DFT results

| Formula | Space group | Functional | Energy above the hull (EAH) [meV atom⁻¹] | Cohesive energy of the solid [eV/atom] | Density of states at the Fermi level [per eV per atom] | γ_bare [mJ/(mol K²)] | Density ρ [g cm⁻³] |
|---|---|---|---|---|---|---|---|
| Pd7InAs2 | I4/mmm | r2SCAN | 25 | 4.14 | 0.38 | 9.0 | 10.22 |